Within DFT-HSE06, RbPd2H in Fd-3m is found to have a calculated E_g^dir of 1.61 eV and a calculated electronic band gap E_g with SOC included of 1.17 eV.

bilayer AlGeTe₃ was studied in r2SCAN+rVV10 (remark: this method failed a lab check: work of separation), where its interfacial work of separation equals 0.245 J/m2.

MgGaAlS₄ in I4̄ was studied in DFT-r2SCAN, where its one-dimensional rms displacement of Mg atoms at 298 K equals 0.114 angstrom, its one-dimensional rms displacement of Ga atoms at 298 K equals 0.098 angstrom, its one-dimensional rms displacement of Al atoms at 298 K equals 0.100 angstrom and its one-dimensional rms displacement of S atoms at 298 K equals 0.104 angstrom.

HgGaBr₄ in P1̄ (P = 1.5 GPa) was studied in HSE06+D3(BJ), where its minimum optical phonon frequency ω_min at the Γ point (imaginary modes negative) equals 22.00 1/cm.

Within the RPA on formation and cohesion (on r2SCAN's orbitals), MgB₂C₂ in Pbcn is found to have a formation energy from exact exchange plus RPA correlation (EXX+RPA) of -0.23 eV atom⁻¹ and a RPA cohesive energy of 5.58 eV atom⁻¹.

Within DFT-r2SCAN, the (10-11) surface of U2PdGa3 in P63/mmc is found to have an E_surf of 1.4 J/m2.

Sr₃Mg₂Cu₄ in C2/m was studied in DFT-r2SCAN (remark: metallic, and in good metals electrons carry most of the heat), where its B/G equals 2.51, its v_l equals 3.69 km/s, its speed of sound (transverse waves) equals 1.88 km/s, its average sound speed v_avg equals 2.11 km/s, its Debye temperature equals 215 K and its minimal lattice thermal conductivity (k_min) equals 0.49 W/(m K).

Within DFT-r2SCAN, RbGd(SO₄)₂·H₂O in P2₁/c is found to have a minimum hydrogen–oxygen bond distance d_min of 0.97 angstrom, a minimum sulfur–oxygen bond distance d_min of 1.46 angstrom, a minimum gadolinium–oxygen bond distance d_min of 2.33 angstrom and a minimum rubidium–oxygen bond distance d_min of 2.83 angstrom.

Ba₅Bi₂ in C2/c was studied in r2SCAN+rVV10, where its electron density-of-states effective mass equals 2.4 mₑ, its effective DOS N_c (T = 300 K) equals 9.5e+19 per cm³, its energy of the next same-spin conduction band above the lowest conduction band equals 0.00 eV, its energy distance to the bottom of the conduction band of opposite spin equals 0.03 eV, its hole effective mass equals 1.3 mₑ and its m_dh* equals 1.9 mₑ.

Pb₂AlTaO₆ in Fm3̄m was studied in GAM, where its mean atomic volume equals 13 Å³ per atom.

Within DFT-r2SCAN, the (0001) surface of Zr3TlC2S2 in R-3m is found to have a r2SCAN molecular adsorption energy of H₂ of -0.06 eV.

Hole carriers in Bi₆SeO₁₂ in R3̄ was studied in HSE06 + SOC, where its absolute Seebeck coefficient S(T = 600 K) at doping level N = 1e+18 cm⁻³ equals 729 μV K⁻¹, its absolute Seebeck coefficient S(T = 600 K) at doping level N = 1e+19 cm⁻³ equals 531 μV K⁻¹, its absolute Seebeck coefficient S(T = 600 K) at doping level N = 1e+20 cm⁻³ equals 334 μV K⁻¹ and its absolute Seebeck coefficient S(T = 600 K) at doping level N = 1e+21 cm⁻³ equals 148 μV K⁻¹.